Calculated properties

Q: What does GFN1-xTB (tight binding) give for NbSi4C5 (space group #82)?
A: The calculated energy gap is 0.00 eV.

Task: estimate the r²SCAN result for Rh3Bi2As2 (space group #14).
Answer: calculated energy gap 0.00 eV

Task: estimate the HSE06 result for Ba2Sr3Sb4 (space group P21/c).
Answer: calculated energy gap 0.78 eV

Task: estimate the LDA result for VZn3 (space group Pm-3m).
Answer: calculated energy gap 0.00 eV

Q: What does HSE06 give for HfSi2O6 (space group C2/c)?
A: The calculated energy gap is 6.37 eV.

Task: estimate the PBEsol result for Zn16SbSe15 (space group Cm).
Answer: calculated energy gap 0.00 eV

Q: What does vdW-DF2 give for Li3CuCl4 (space group R3m)?
A: The calculated energy gap is 1.70 eV.

Q: What does HSE06 give for B2AsP (space group P-4m2) (2 + 2 superlattice)?
A: The calculated energy gap is 1.73 eV.

Task: estimate the HSE06 result for Ce4AsTe3 (space group #139).
Answer: calculated energy gap 0.00 eV

Q: What does HSE06 give for Cs2Cd2O3 (space group #14)?
A: The calculated energy gap is 2.12 eV.

Q: What does HSE06 give for a (10-11)-oriented Li2CeN2 surface (space group #164) (film thickness 8.0 Å)?
A: The calculated energy gap is 2.60 eV.

Q: What does TM give for BaIr2In9 (space group P6/mmm)?
A: The calculated energy gap is 0.00 eV.